Task: estimate the r²SCAN result for BiHfNd2O4 in P4/mmm.
Answer: shear modulus 53 GPa and Young's modulus 137 GPa

Task: estimate the r²SCAN result for Be12W in I4/mmm.
Answer: states at the Fermi level 0.092 per eV per atom

Q: What does r²SCAN give for AgPd2Zn2 in P4/mbm?
A: The wavelength (dip in reflectance) is 520 nm and the reflectance (dip in reflectance) is 50 %.

Q: What does HSE give for C15 NbCr2 in Fd-3m (+2.4% uniaxial strain along [110]) (remark: doubtful: this method may have relaxed the cell to another structure than the given one)?
A: The lowest optical phonon at the zone centre (negative if imaginary) is 187.6 cm⁻¹.

Task: estimate the HSE result for holes in KPrS2 in R-3m.
Answer: highest power factor over relaxation time (300 K) 9.7 ×10¹⁰ W/(m K² s), highest power factor over relaxation time (600 K) 33 ×10¹⁰ W/(m K² s) and highest power factor over relaxation time (900 K) 56 ×10¹⁰ W/(m K² s)

Q: What does r²SCAN give for Ca2NaO4Tl in Imma?
A: The hole mass (along c) is 0.95 m_e, the hole mass (along a) is 1.6 m_e and the hole mass (along b) is 2.1 m_e.

Task: estimate the r²SCAN result for Al4Co2GaZr in I4/mmm (remark: metallic, and in good metals electrons carry most of the heat).
Answer: bulk over shear modulus 1.35, longitudinal sound speed 6.87 km/s, transverse sound speed 4.19 km/s, mean sound speed 4.63 km/s, Debye temperature 567 K and minimum lattice thermal conductivity 1.4 W/(m K)

Task: estimate the r2SCAN+SOC result for AgCuCdSnSe4 in I-4 (remark: The undoped crystal's own electrons and holes change the coefficient by 10 μV/K or more up to 10¹⁹ per cm³ at 300 K, up to 10²⁰ at 600 K and up to 10²⁰ at 900 K, and the second set's often at heavier doping and lower temperature too. Those values, of which some even have their sign reversed, hang on the gap, and on giving electrons and holes the same relaxation time. r2SCAN usually makes a gap too narrow. HSE06 gives these bands a gap of 0.56 eV).
Answer: undoped Seebeck coefficient (a, 300 K) -76 μV/K, undoped Seebeck coefficient (a, 600 K) -66 μV/K, undoped Seebeck coefficient (a, 900 K) -70 μV/K, undoped Seebeck coefficient (c, 300 K) -68 μV/K, undoped Seebeck coefficient (c, 600 K) -57 μV/K and undoped Seebeck coefficient (c, 900 K) -45 μV/K

Q: What does HSE give for the (100) facet of Ga2IrTi5 in I4/mmm (4.5-Å-thick slab) (remark: doubtful: it includes the strain energy of another functional's geometry)?
A: The surface energy is 1.82 J/m².

Q: What does r2SCAN+rVV10 give for GaAlSb2 in P-4m2?
A: The bulk modulus is 57 GPa.

Q: What does rMS-RPBEl give for N3Sc2Ti in Immm (at the lattice parameters of Sc2ZrN3)?
A: The density of states within about 0.2 eV of the Fermi level is 0.272 states/eV per atom.

Q: What does r²SCAN give for AuBa2Pt in P2_1/m?
A: The states at the Fermi level per eV per atom of its element (Ba 5d) is 0.69, the states at the Fermi level per eV per atom of its element (Pt 5d) is 0.11 and the states at the Fermi level per eV per atom of its element (Au 5d) is 0.032.

Task: estimate the r²SCAN result for F8RbTaTl2 in P2/m.
Answer: formation energy -2.91 eV per atom

Task: estimate the the study of doping limits (r2SCAN, against HSE06's band edges) result for HInSe2 in Pna2_1.
Answer: n-type doping limit below the conduction-band bottom 0.82 eV

Q: What does r²SCAN give for Rb4Mg3F10 in I4/mmm?
A: The electrons per atom (filled shells, Rb 4p) is 6.0, the band centre from the valence band top (filled shells, Rb 4p) is -6.60 eV, the electrons per atom (filled shells, F 2p) is 5.8 and the band centre from the valence band top (filled shells, F 2p) is -1.00 eV.

Task: estimate the r2SCAN+U result for CeOCl in P4/nmm (at 600 K).
Answer: cubic forces at classical thermal displacements percent of harmonic 19, four phonon percent of heat carrying phonons scattering 14 and tunnelling percent of conductivity 8